DFT results

r²SCAN+U gives Li2PbUCl8 (space group P-1, no. 2) a VB effective density of states at 300 K of 2.4e+20 per cm³, an energy separation to the next valence band of the same spin of 0.02 eV and an energy spacing ΔE between the α- and β-spin valence-band tops of 0.55 eV.
r2SCAN predicts that La2Rh3Cu7 (space group P2/m) has a volume-specific absorption cross-section σ_abs/V of a small sphere in H₂O (400–700 nm) of 16 μm²/μm³ and a volume-specific absorption cross-section σ_abs/V of a small sphere in H₂O (700–1350 nm) of 3.8 μm²/μm³.
r2SCAN predicts that CuGe3P4 (space group Pmn2_1, no. 31) has an interband ε2 at 3 eV of 13 and an interband ε2 at 5 eV of 14.
r²SCAN+rVV10 predicts that Ba2CuAuP2 (space group P-6m2, no. 187) has a shortest Au–P distance of 2.48 Å, a shortest Cu–P distance of 2.48 Å and a shortest Ba–Cu distance of 3.34 Å.
r²SCAN+rVV10 predicts that C26H30Cl2F2N4O2Pd (space group P-1, no. 2) has a shear modulus μ of 6.1 GPa, a Young's modulus of 15.9 GPa, a Poisson's coefficient ν of 0.30, a mass per unit volume of 1.72 g/cm3, a bulk modulus of elasticity of 11.8 GPa and an elastic anisotropy (universal index) of 4.1.
r²SCAN+rVV10 gives Ba3(O2)4 (space group P-1, no. 2) a mean atomic volume of 16.4 Å³/atom.
EAM (force field) predicts that Fe7Al2 (space group P-3m1, no. 164) (+3.6% biaxial strain parallel to (0001)) has a mean atomic volume of 13.1 Å³/atom.
HSEsol predicts that TaFe2Rh (space group I4/mmm, no. 139) (remark: doubtful: it relaxed to a cell whose proportions differ from the given one's by over 8%) has a calculated E_gap of 0.00 eV.
r²SCAN+U gives MnVF4 (space group Cmmm) a manganese phonon band centre of 202 1/cm, a vanadium phonon band centre of 258 1/cm and a fluorine phonon band centre of 281 1/cm.
r2SCAN gives TiPdAu4 (space group C2/m, no. 12) a magnitude of e²qQ/h at the Pd site of 195 MHz and a highest-frequency Pd NQR line of 58.1 MHz.
r2SCAN gives PrB2C2 (space group P4/mbm) a temperature coefficient of resistivity at 300 K of 0.48 % per K, a 77 K resistivity of 1.4 μΩ cm, a 8 nm wire resistivity at 300 K along the best of three axes of 33 μΩ cm, a 300 K current-weighted mean free path of conduction electrons of 11 nm, a Drude scattering time τ at 300 K of 12 fs and an electronic thermal conductivity κe at 300 K estimated using the Wiedemann-Franz law of 47 W/m·K.
PBEsol gives Hf6Mn3NiIr2 (space group Immm, no. 71) a density of states N(E) averaged over approximately EF ± 0.4 eV of 0.574 states/eV per atom, a DOS spin polarization near EF of -0.45 %, an isotropic shear modulus μ (Hill approximation) of 79.24 GPa, an aggregate Young's modulus Y (VRH) of 209.3 GPa, a maximum phonon frequency at Γ (simulation cell) of 221.2 1/cm and a largest local spin magnetic moment μ_spin of 0.152 μ_B.
r2SCAN predicts that NaIn2F7 (space group Cmmm, no. 65) has an E_hull of 51 meV/atom, an atomisation energy per atom of 4.01 eV atom⁻¹ and a mass per unit volume of 4.38 g/cm3.
r2SCAN predicts that Y2ScAgO (space group P4/mmm, no. 123) has an electric field gradient Vzz at Y of -0.89 ×10²¹ V/m², an EFG asymmetry (Y) of 0.63, an electric field gradient Vzz at Sc of -4.66 ×10²¹ V/m², an EFG asymmetry (Sc) of 0.00, a magnitude of e²qQ/h at the Sc site of 24.8 MHz and a highest-frequency Sc NQR line of 5.31 MHz.
r²SCAN+SOC gives alpha-molybdenum trichloride an orbital magnetic moment of molybdenum with spins along [103] of -0.055 μ_B.
PBEsol+DMFT at 600 K with U = 10 eV, paramagnetic predicts that Fe2SiO4 (space group Pnma) (u: 10.0, double counting: following, bands: pbesol, kelvin: 600) has a DMFT gap in the paramagnetic phase of 4.0 eV, a largest dynamically screened local magnetic moment along a single axis in the paramagnetic phase (DMFT) of 3.90 μ_B and a max. local √⟨m_z²⟩ (DMFT) of 3.92 μ_B.
HSE06 predicts that interstitial Ru in HfO2 (space group Pca21) (remark: further charges may be stable) has a transition level ε(0/-2) measured from the VBM of 4.85 eV and a transition level ε(0/-2) measured down from the CBM of 1.23 eV.
r²SCAN+rVV10 gives C3H7N2NaO5 (space group P212121) an electric field gradient Vzz at Na of -0.80 ×10²¹ V/m², an EFG asymmetry (Na) of 0.46, a magnitude of e²qQ/h at the Na site of 2.01 MHz and a highest-frequency Na NQR line of 1.04 MHz.
r2SCAN predicts that Sc7Pd2Se2 (space group Imm2, no. 44) has a ρ × λ (worst axis) of 111 ×10⁻¹⁶ Ω m².
r²SCAN+rVV10 gives Y4SbAs2P (space group P2/m, no. 10) a R(450 nm) of 34 %, a R(550 nm) of 35 %, a R(633 nm) of 37 % and a R(650 nm) of 37 %.
HISS gives NiWSe4 (space group P2/c, no. 13) (uniaxial strain ∥ [100]: -1.5%) a calculated E_gap of 0.00 eV.
rVV10 predicts that Br_Se in Y5NiSe4 (space group I4/m, no. 87) (1 out of 12) (remark: doubtful: it includes the strain energy of another functional's geometry) has a substitution energy of 0.83 eV.
r2SCAN gives RbNpNbO6 (space group Imma, no. 74) a shortest Nb–O distance of 1.95 Å, a shortest Np–O distance of 2.04 Å and a shortest Rb–O distance of 3.23 Å.
r2SCAN gives Sc2NF (space group R-3m, no. 166) a K0 of 115 GPa.